Ra2PbBi2 [#71] by r²SCAN+rVV10 -> atomic volume 41 Å³ per atom
KTi2VO6 [#63] by r²SCAN+rVV10 -> magnetic moment 0.0 μ_B/atom